DFT results

When ordered TaSnS3Te0.5Se0.5 (#8) is calculated with PET-OMAD-S (machine-learned potential), the cell volume V (24 atoms) is 572.0 Å³. When rock-salt TiN is calculated with LAK, the cell volume is 78.36 Å³, the number of formula units Z is 4 and the volume per atom is 9.794 Å³. We ran DFT-PBEsol on Cs2Hg3S4 (#72) and found that its unit cell volume (Z = 4) is 1034 Å³ and its volume per atom is 28.73 Å³. When Sr4Mn3O10 (Cmce) is calculated with r²SCAN+U, the cell volume V is 856.1 Å³, the number of formula units Z is 4 and the volume per atom is 12.59 Å³. We ran DFT-r2SCAN on CaZn7O8 (#156) and found that its cell volume V (Z = 1) is 198.2 Å³. We ran DFT-PBE on NiRhAl2 (Fm-3m) and found that its unit cell volume (Z = 4) is 207.2 Å³. We ran SevenNet-l3i5 (machine-learned potential) on TaMo3Ni2 (#42) and found that its cell volume is 348.9 Å³ and its number of atoms in the cell is 24. We ran DFT-PBE on face-centered cubic Au and found that its unit-cell volume is 71.77 Å³, its number of atoms in the cell is 4 and its volume per atom is 17.94 Å³. We ran MACE-MPA-0 (machine-learned potential) on SrSi2 (#166) and found that its cell volume (hexagonal axes) is 429.1 Å³ and its number of formula units Z is 6. We ran PET-OMat-S (machine-learned potential) on Ni2CuAl3 (P2/m) and found that its cell volume V (6 atoms) is 74.22 Å³. We ran r²SCAN+rVV10 on Rb2AuAs (#63) and found that its unit-cell volume is 508.5 Å³ and its number of atoms in the cell is 16. When Ca2TeSe (#123) is calculated with DFT (LDA), the cell volume V is 100.7 Å³ and the number of formula units Z is 1. We ran DFT-r2SCAN on Y2Mn5Co12 (R-3m) and found that its unit cell volume (hexagonal axes, 57 atoms) is 768.4 Å³. We ran DFT-r2SCAN on Cs2MgTe2 (#72) and found that its unit cell volume is 912.0 Å³, its number of formula units Z is 4 and its volume per atom is 45.60 Å³. We ran DFT-PBEsol on Ni6InTe2 (I4mm) and found that its unit-cell volume (Z = 2) is 266.2 Å³. When Al3N2P (#44) is calculated with DFT (LDA), the conventional cell volume is 153.9 Å³ and the number of atoms in the cell is 12. We ran DFT-PBEsol on Cd7MgSe8 (P3m1) and found that its unit cell volume (16 atoms) is 447.9 Å³. We ran BEEF-vdW on InGa2Se4 (#111) and found that its unit cell volume is 205.8 Å³, its number of atoms in the cell is 7 and its volume per atom is 29.40 Å³. We ran r²SCAN+SOC on Ru2ZnAl3 (Cmmm) and found that its volume of the unit cell (Z = 2) is 162.4 Å³. When stannite Cu2CoSnS4 is calculated with r²SCAN+rVV10 (remark: not the ground state), the unit-cell volume (16 atoms) is 306.3 Å³. When BaTiP2 (R-3m) is calculated with DFT-PBEsol, the unit cell volume (hexagonal axes, Z = 3) is 260.6 Å³. When MgCd2STe2 (#44) is calculated with PET-OMat-S+D3(BJ) (machine-learned potential), the unit cell volume is 362.4 Å³ and the number of atoms in the cell is 12. When YScN2 (#12) is calculated with BEEF-vdW, the unit-cell volume (Z = 6) is 318.2 Å³. When MgZrRuRh (#111) is calculated with DFT-r2SCAN, the cell volume is 257.2 Å³ and the number of atoms in the cell is 16. We ran DFT (LDA) on ordered Ag2Te0.5Se0.5 (#99) and found that its unit cell volume (6 atoms) is 136.8 Å³ and its volume per atom is 22.80 Å³. When MnGeN2 (#122) is calculated with DFT-r2SCAN, the unit-cell volume is 188.3 Å³ and the number of atoms in the cell is 16. We ran optPBE-vdW on W2O2Cl3F3 (#6) and found that its conventional cell volume is 206.3 Å³, its number of formula units Z is 1 and its volume per atom is 20.63 Å³. When Au4Zn2Al (#139) is calculated with vdW-DF-cx (remark: doubtful: it relaxed to a cell whose proportions differ from the given one's by over 8%), the volume of the conventional unit cell is 240.2 Å³, the number of formula units Z is 2 and the volume per atom is 17.16 Å³. We ran r²SCAN+U on CaLaCuGaO5 (#8) and found that its unit cell volume is 469.8 Å³ and its number of formula units Z is 4. When In2TeS4 (#12) is calculated with MACE-MPA-0+D3(BJ) (machine-learned potential), the cell volume (14 atoms) is 359.7 Å³. We ran DFT-PBEsol on Cd3ZnTe4 (#8) and found that its cell volume is 520.6 Å³ and its number of formula units Z is 2. When CSi3O8 (#156) is calculated with AM05, the unit-cell volume (12 atoms) is 185.8 Å³ and the volume per atom is 15.48 Å³.